PBE predicts that rhombohedral TiVO3 (space group R-3) (remark: not the ground state) has a volume of the unit cell (hexagonal axes) of 309.1 Å³ and a number of formula units Z of 6. r2SCAN+rVV10 gives monoclinic Cs2NaLi3As2 (space group Pm) a unit-cell volume of 224.6 Å³ and a number of formula units Z of 1. revTPSS predicts that β-SrCN2 (space group R-3m) has a unit cell volume (hexagonal axes) of 208.9 Å³ and a number of formula units Z of 3. PBE+D3(BJ) predicts that orthorhombic ordered W0.75Mo0.25S2 (space group Pmm2) has a unit cell volume of 208.6 Å³, a number of atoms in the cell of 12 and a volume per atom of 17.38 Å³. PET-OMAD-S (machine-learned potential) predicts that monoclinic SrPb2SnTe3S (space group Pm) has a unit cell volume (Z = 1) of 257.0 Å³. r2SCAN+rVV10 predicts that orthorhombic ZnBe2Te3 (space group Cmc21) has a cell volume V of 579.6 Å³, a number of atoms in the cell of 24 and a volume per atom of 24.15 Å³. PBE predicts that tetragonal NiZnSn4 (space group I4/mcm) has a unit cell volume (24 atoms) of 528.7 Å³. r²SCAN gives CrP2Se6 (space group R3) a unit cell volume (hexagonal axes) of 698.5 Å³ and a number of formula units Z of 3. r²SCAN predicts that cubic ScZrRu2 (space group Fm-3m) has a conventional cell volume of 268.8 Å³ and a number of formula units Z of 4. r²SCAN predicts that orthorhombic LiMnPO (space group Pmma) has a cell volume V (8 atoms) of 105.7 Å³. MS2 predicts that rhombohedral GaAlNAs (space group R3m) has a cell volume (hexagonal axes, 12 atoms) of 198.6 Å³ and a volume per atom of 16.55 Å³. CHGNet 0.3.0 (machine-learned potential) gives spinel ZnFe2O4 (space group Fd-3m) (remark: not the ground state) a cell volume of 624.5 Å³ and a number of atoms in the cell of 56. MACE-MPA-0+D3(BJ) (machine-learned potential) predicts that trigonal SrMg2CO (space group P3m1) has a conventional cell volume (5 atoms) of 75.48 Å³. r²SCAN gives tetragonal LiV2ReO9 (space group P4/n) a cell volume V (Z = 2) of 367.4 Å³ and a volume per atom of 14.13 Å³. r2SCAN+rVV10 gives tetragonal In2TeSe2 (space group I41md) a unit cell volume of 679.4 Å³ and a number of atoms in the cell of 20. r2SCAN+rVV10 predicts that monoclinic Sb2As2Se5I2 (space group C2) has a unit cell volume (22 atoms) of 678.7 Å³ and a volume per atom of 30.85 Å³. r²SCAN predicts that monoclinic Sc2HfNbN4 (space group P2/m) has a cell volume of 89.44 Å³, a number of formula units Z of 1 and a volume per atom of 11.18 Å³. r²SCAN predicts that monoclinic CaSe2O6 (space group P21/c) has a unit-cell volume of 603.0 Å³ and a number of atoms in the cell of 36. PBEsol gives rhombohedral BaLa2Mn (space group R3m) a unit cell volume (hexagonal axes) of 413.7 Å³ and a number of atoms in the cell of 12. GFN1-xTB (tight binding) predicts that orthorhombic Ga4P2AsSb (space group Pmm2) has a cell volume V of 194.3 Å³, a number of formula units Z of 1 and a volume per atom of 24.28 Å³. SevenNet-0 (machine-learned potential) gives tetragonal VTiCN (space group P4/mmm) a volume of the unit cell (4 atoms) of 38.22 Å³ and a volume per atom of 9.556 Å³. PBEsol gives orthorhombic W2B3 (space group Imm2) a conventional cell volume of 96.12 Å³ and a number of formula units Z of 2. AM05 gives BaCa3Pd (space group Pm-3m) a volume of the unit cell of 182.4 Å³, a number of formula units Z of 1 and a volume per atom of 36.48 Å³. LDA gives trigonal InGaAlSb3 (space group P3m1) a unit cell volume of 179.7 Å³, a number of formula units Z of 1 and a volume per atom of 29.95 Å³.